Task: estimate the r2SCAN+rVV10 result for intermetallic KMgBi (P4/nmm, tetragonal).
Answer: unit cell volume (Z = 2) 197.9 Å³

Q: What does HISS give for NaLiCl2 (Amm2)?
A: The unit cell volume is 189.7 Å³, the number of atoms in the cell is 8 and the volume per atom is 23.71 Å³.

Q: What does PET-MAD-S 1.6 (machine-learned potential) give for ordered Sn₀.₅Ge₂.₅Nb₂ (R3m, rhombohedral)?
A: The unit cell volume (hexagonal axes, 30 atoms) is 583.2 Å³.

Task: estimate the r2SCAN+D4 result for ordered LaP₀.₂Sb₀.₈ (I4/mmm, tetragonal).
Answer: unit cell volume 671.5 Å³ and number of atoms in the cell 20